Calculated properties

CaGe$_2$VO$_7$ [C2] was studied in r2SCAN+U, where its magnetic Curie temperature equals 12 K, its molecular-field ordering temperature equals 16 K, its asymptotic Curie temperature equals 16 K, its bandwidth of the spin-wave dispersion equals 15 meV, its spin stiffness D equals 38 meV Å² and its exchange constant A equals 0.11 pJ/m. Within r²SCAN, RhGeO4 [I41md] is found to have a magnetic Curie temperature of 105 K, a molecular-field ordering temperature of 208 K, an asymptotic Curie temperature of 208 K and a bandwidth of the spin-wave dispersion of 265 meV. Ti$_3$Ni$_2$IrAl$_3$ [P$\bar{6}$2m] was studied in r²SCAN, where its magnetic Curie temperature equals 62 K, its molecular-field ordering temperature equals 101 K, its asymptotic Curie temperature equals 100 K and its bandwidth of the spin-wave dispersion equals 251 meV. Within r2SCAN+U, Nb$_4$VO$_{12}$ [P1] is found to have a magnetic Curie temperature of 1.0 K, a molecular-field ordering temperature of 1.8 K, an asymptotic Curie temperature of 1.8 K, a bandwidth of the spin-wave dispersion of 2.0 meV, a spin stiffness D of 3.6 meV Å² and an exchange constant A of 0.01 pJ/m. Within r²SCAN, Ruddlesden-Popper Sr$_4$Ru$_3$O$_{10}$ [I4/mmm] is found to have a magnetic Curie temperature of 322 K, a molecular-field ordering temperature of 695 K, an asymptotic Curie temperature of 695 K and a bandwidth of the spin-wave dispersion of 507 meV. Experiment gives Sr4Ru3O10 (Pbam) a Curie-Weiss temperature of 105 K (in the basal plane, Pauli susceptibility subtracted, field 0.1 T, magnetic susceptibility). Experiment gives Sr4Ru3O10 (Ruddlesden-Popper n=3, Pbam) a Curie temperature of 104 K. Ta$_2$MnRh [P4/mmm] was studied in r²SCAN, where its magnetic Curie temperature equals 1050 K, its molecular-field ordering temperature equals 1360 K, its asymptotic Curie temperature equals 1360 K and its bandwidth of the spin-wave dispersion equals 345 meV.